Simulation summary

Compound	Space group	System	Functional	Remark	Result
tetragonal Br1 N1 Th1	P4/nmm, tetragonal	-	GW (G0W0@r2SCAN)	-	renormalisation factor Z at the valence-band maximum 0.78; quasiparticle renormalization factor Z at the CBM 0.80
monoclinic Cs1 Ge1 Mg1 Rb1 Te4	C2, monoclinic	-	r2SCAN	-	ε∞ (r2SCAN) 5.19
Pb4O(PO4)2	P21/c	-	HSE06	-	calculated E_gap 4.41 eV
tetragonal Au3 Fe1 Pd4	P4/mmm, tetragonal	-	r2SCAN	-	density of states at the Fermi level with spin-orbit coupling 0.33 per eV per atom
trigonal Ge1 Se3 Sn1	P-31m, trigonal	Bi_Sn defect, 1 in every 6 substituted	MACE-MPA-0 (machine-learned potential)	doubtful: it includes the strain energy of another functional's geometry	substitutional energy -0.20 eV
monoclinic Al3 N4 Y1	Cm, monoclinic	N_i defect	HSE06	-	ZPL for capture of a valence-band hole (initial charge state -1) 1.97 eV; Franck–Condon relaxation energy on hole trapping by the -1 charge state 0.97 eV; mean phonon energy of the q → q + 1 hole-capture transition with q = -1 82 meV; Huang–Rhys factor (lower bound) for hole capture in the -1 charge state 11.8; classical barrier height Eb for nonradiative h⁺ capture at q = -1 0.26 eV; luminescence peak if a centre of charge -1 captures a hole radiatively 1.00 eV
monoclinic Br4 Hg1 Pb1 Tl2	C2/m, monoclinic	-	r2SCAN+rVV10	-	electron density-of-states effective mass 0.55 m₀; CB effective density of states at room temperature 1e+19 per cm³; energy difference between the first and second conduction bands 1.13 eV; hole effective mass mp* 0.55 m₀; DOS effective mass m*_DOS (holes) 0.63 m₀; NV (300 K) 1.3e+19 per cm³
NiCr2O7	P21/c	temperature: 300	r2SCAN+U	without scattering by spins	lattice thermal conductivity along the most conductive direction at room temperature (BTE, r2SCAN+U) 2.02 W/(m K); r2SCAN+U phonon thermal conductivity in the a direction at room temperature from Boltzmann transport theory 2.02 W/(m K); lattice contribution to the thermal conductivity along b at room temperature (Peierls–Boltzmann equation, r2SCAN with a Hubbard U correction) 1.33 W/(m K); lattice thermal conductivity along the c axis at room temperature (BTE, r2SCAN+U) 1.72 W/(m K)
tetragonal As4 Be1 Mg1 Sn2	I-42m, tetragonal	-	BEEF-vdW	-	lowest zone-center optical phonon frequency (negative if imaginary) 74.01 cm⁻¹
monoclinic As1 Ge2 Hg2 P3	C2, monoclinic	-	PET-MAD-S 1.6 (machine-learned potential)	-	lowest zone-center optical phonon frequency (negative if imaginary) 42.08 cm⁻¹
rhombohedral H6 La1 Rh1	R-3m, rhombohedral	-	PET-OMAD-S (machine-learned potential)	doubtful: it relaxed to a cell whose proportions differ from the given one's by over 8%	C44 35.99 GPa; polycrystalline Poisson's ratio ν (Hill average) 0.353; polycrystalline longitudinal sound velocity 5.930 km s⁻¹; transverse elastic wave velocity in the polycrystal 2.827 km s⁻¹; θD^el 450.0 K
trigonal Co1 Nb2 O9 Ra3	P-3m1, trigonal	-	r2SCAN+U	-	energy above the hull (EAH) 0.0 meV per atom; calculated density 8.26 g/cm3; E_form (SOC) -2.962 eV per atom